Computed values

formula; space group; case; theory; mean electron effective mass [electron masses]
Ba4FeTi2O10; Cmce, orthorhombic; -; r2SCAN+U; 3.50
AcBeBrF4; C2/m, monoclinic; -; r2SCAN meta-GGA; 0.49
SnSi5C6; Pmm2, orthorhombic; -; DFT-LDA; 0.29
LaAlTe2; Pm, monoclinic; -; DFT-LDA; 0.36
COS (carbonyl sulfide); R3m, rhombohedral; +2% biaxial strain parallel to (10-10); HSE06+D3; 1.51
C20H20S2; P-1, triclinic; under an applied pressure of 1 GPa; rVV10; 2.22
Rb2TeBr4I2; I4/m, tetragonal; -; DFT (PBEsol); 0.44
C7H4Br2O; P2_1/m, monoclinic; -; r2SCAN+D3(BJ); 6.85
Cd2MnTe3; P3m1, trigonal; -; r2SCAN+rVV10; 0.17
Cs3NiCl7; P4/mbm, tetragonal; -; r2SCAN+U+rVV10; 10.00
AgIn5Te8; C2, monoclinic; -; r2SCAN+rVV10; 0.15
SrIn2Se4; I422; -; r2SCAN meta-GGA; 0.23
Mg3Be3Se5Te; P3m1, trigonal; -; r2SCAN meta-GGA; 0.39
Rb2MgHF3; Immm, orthorhombic; -; r2SCAN+rVV10; 0.75
Cs2Sr2AsSb; P4mm; -; DFT (PBEsol); 0.21
SrMg2As2O8; R-3, rhombohedral; -; r2SCAN meta-GGA; 0.43
MnVCl6; P1; -; r2SCAN+U+rVV10; 6.50
H3Se2; P1, triclinic; -; r2SCAN+D3(BJ); 0.47
CsKAu2Se2; Amm2; -; r2SCAN+rVV10; 0.45
Tb(SeO3)Cl; Pnma, orthorhombic; -; r2SCAN meta-GGA; 3.80
AuInSe2; I-42m, tetragonal; -; r2SCAN+rVV10; 0.42
Sr2Bi2O2S3; C2/m, monoclinic; -; DFT (PBEsol); 0.40
Rb2Na2CdP2; R-3m; -; r2SCAN+rVV10; 0.28
RbTl2F8; C2/m; -; r2SCAN meta-GGA; 2.40